DFT results

We ran SevenNet-0 (machine-learned potential) on D022 Al3Ti and found that its unit cell volume (8 atoms) is 127.7 Å³. When AuCa (Pnma, no. 62) is calculated with PBE, the cell volume (Z = 4) is 205.8 Å³. When Li (Im-3m, no. 229) is calculated with SevenNet-0 (machine-learned potential), the cell volume V (2 atoms) is 40.29 Å³. We ran r2SCAN+rVV10 on HfSeTe (C2/m, no. 12) and found that its volume of the unit cell (Z = 4) is 339.5 Å³. When BiGeTe3 (P-31m) is calculated with r2SCAN+D4, the cell volume V is 344.9 Å³, the number of atoms in the cell is 10 and the volume per atom is 34.49 Å³. When MoTiNb2 (P4/mmm, no. 123) is calculated with r²SCAN, the unit cell volume is 68.43 Å³, the number of atoms in the cell is 4 and the volume per atom is 17.11 Å³. When Sr2NH (R-3m, no. 166) is calculated with r²SCAN, the cell volume V (hexagonal axes, 12 atoms) is 237.5 Å³ and the volume per atom is 19.79 Å³. We ran r²SCAN on MgLi2SiS4 (Pmn21, no. 31) and found that its volume of the unit cell (Z = 2) is 322.4 Å³. We ran BEEF-vdW on AlGa2NSb2 (P3m1, no. 156) and found that its unit cell volume (Z = 2) is 289.9 Å³. We ran r2SCAN+rVV10 on Na3Cs3Sb2 (P-4m2, no. 115) and found that its cell volume is 288.4 Å³ and its number of formula units Z is 1. We ran PET-OMAD-S (machine-learned potential) on Ga2Sc6N (Fm-3m, no. 225) and found that its unit cell volume (36 atoms) is 658.3 Å³. We ran r²SCAN on Rh2Al (Cmcm) and found that its cell volume (Z = 4) is 162.0 Å³. We ran r2SCAN+rVV10 on Eu5In2Sb6 (Pbam) and found that its conventional cell volume (26 atoms) is 819.8 Å³ and its volume per atom is 31.53 Å³. We ran HSE06 on KAcCl4 (R-3m) and found that its volume of the unit cell (hexagonal axes, Z = 3) is 580.6 Å³. When GaAl2YN4 (Cmmm, no. 65) is calculated with PBE, the unit cell volume (16 atoms) is 168.3 Å³ and the volume per atom is 10.52 Å³. We ran PET-OMAD-S (machine-learned potential) on Au and found that its unit cell volume (4 atoms) is 67.75 Å³ and its volume per atom is 16.94 Å³. We ran PET-OMAD-S (machine-learned potential) on Ga6AlAsSb6 (R3m) and found that its cell volume (hexagonal axes) is 1166 Å³, its number of atoms in the cell is 42 and its volume per atom is 27.76 Å³. We ran PBE on LaAsSe3 (P21/m, no. 11) and found that its unit cell volume (10 atoms) is 261.2 Å³ and its volume per atom is 26.12 Å³. When Nd3NSe3 (Pnma, no. 62) is calculated with r2SCAN+D4, the conventional cell volume is 710.1 Å³, the number of formula units Z is 4 and the volume per atom is 25.36 Å³. When VInO3 (R3c, no. 161) is calculated with r2SCAN+U, the volume of the conventional unit cell (hexagonal axes, Z = 6) is 340.2 Å³ and the volume per atom is 11.34 Å³. We ran r2SCAN+rVV10 on Rb2PdI2Br4 (I4/mmm) and found that its conventional cell volume (Z = 2) is 598.3 Å³ and its volume per atom is 33.24 Å³. When Mg3LuTi2N3O3 (C2/m) is calculated with r2SCAN+D3(BJ), the volume of the conventional unit cell (Z = 2) is 243.0 Å³ and the volume per atom is 10.12 Å³. We ran r²SCAN on Pb3GeO8 (R-3, no. 148) and found that its unit cell volume (hexagonal axes) is 421.3 Å³ and its number of formula units Z is 3. When Al4In2AsPSb4 (Cm, no. 8) is calculated with PET-OMAD-S (machine-learned potential), the unit-cell volume (Z = 2) is 675.1 Å³. We ran PBE on Bi3AgTe2S3 (P3m1, no. 156) and found that its volume of the unit cell is 258.5 Å³ and its number of formula units Z is 1. When Rh3Fr2O4 (Fmmm, no. 69) is calculated with r²SCAN, the unit cell volume is 796.7 Å³ and the number of atoms in the cell is 36. When K2O6BrCl (R3m, no. 160) is calculated with r2SCAN+D3(BJ)-ATM, the unit cell volume (hexagonal axes) is 487.0 Å³ and the number of formula units Z is 3. When Cd3Mg2S4Se (Imm2, no. 44) is calculated with BLYP, the cell volume is 540.9 Å³ and the number of atoms in the cell is 20. We ran r²SCAN on CdRhLa (P-62m, no. 189) and found that its volume of the conventional unit cell is 206.2 Å³ and its number of atoms in the cell is 9. We ran optB88-vdW on In3P2N (Imm2, no. 44) and found that its unit cell volume is 276.2 Å³ and its number of atoms in the cell is 12. We ran PBEsol on Al4GaIn3O12 (R3, no. 146) and found that its unit cell volume (hexagonal axes) is 596.3 Å³ and its number of formula units Z is 3. We ran r²SCAN on WLiP (Pmmn, no. 59) and found that its unit-cell volume (Z = 2) is 94.56 Å³.